DFT results

| compound | space group | method | result |
|---|---|---|---|
| InBPSb | R3m | r2SCAN | unit cell volume (hexagonal axes, Z = 3) 263.1 Å³ |
| K4IBrCl2F4 | Amm2 | PBEsol | cell volume (Z = 2) 567.7 Å³; volume per atom 23.66 Å³ |
| FeB-type YNi | - | RPBE | cell volume 167.8 Å³; number of formula units Z 4 |
| ScHTe | P6̄m2 | r2SCAN+rVV10 | unit cell volume 49.50 Å³; number of formula units Z 1 |
| ZnGeSb | P3̄m1 | PBEsol | unit-cell volume (6 atoms) 155.9 Å³ |
| Ta₂Nb₅W₅ | C2/m | r2SCAN | conventional cell volume 408.2 Å³; number of atoms in the cell 24 |
| CdZnSSe | P3m1 | PBEsol | cell volume (8 atoms) 188.7 Å³ |
| Cu5ZnSi | P4/mmm | r2SCAN | unit cell volume 89.39 Å³; number of formula units Z 1 |
| KPtGaSe4 | Pnma | r2SCAN+rVV10 | cell volume V (Z = 4) 765.0 Å³ |
| BaSnS₂ | Pm | PBEsol | cell volume (4 atoms) 108.0 Å³ |
| CuAuInAlTe₄ | I4̄ | HISS | unit cell volume 477.8 Å³; number of formula units Z 2 |
| LiBF₄ (lithium borofluoride) | Pmn2₁ | r2SCAN0 | unit cell volume 114.8 Å³; number of formula units Z 2; volume per atom 9.570 Å³ |